DFT results

* tetragonal Nb<sub>5</sub>Cr<sub>4</sub>Fe intermetallic (space group P4/mmm): r2SCAN+rVV10 net magnetic moment per formula unit 3.04 μB
* rhombohedral cesium lithium aluminum fluoride Cs<sub>2</sub>LiAlF<sub>6</sub> (space group R-3m): DFT (r2SCAN) net magnetic moment per formula unit 0.00 μB
* monoclinic tantalum diarsenide (space group C2/m): r2SCAN+rVV10 net magnetic moment per formula unit 0.00 μB
* tetragonal rubidium lithium oxide RbLiO (space group I4<sub>1</sub>/acd): hybrid DFT (HSE06) net magnetic moment per formula unit 0.00 μB
* tetragonal Mn<sub>9</sub>PtNi<sub>2</sub> intermetallic (space group P4/mmm): DFT (LDA) (remark: not the ground state; doubtful) net magnetic moment per formula unit 2.35 μB
* orthorhombic thallium scandium fluoride TlSc<sub>2</sub>F<sub>7</sub> (space group Cmmm): r2SCAN+rVV10 net magnetic moment per formula unit 0.00 μB
* monoclinic Fe<sub>2</sub>Pd<sub>8</sub>Pt intermetallic (space group C2/m): DFT-PBEsol net magnetic moment per formula unit 9.09 μB
* Au2Se (space group Pn-3m): r2SCAN+rVV10 net magnetic moment per formula unit 0.00 μB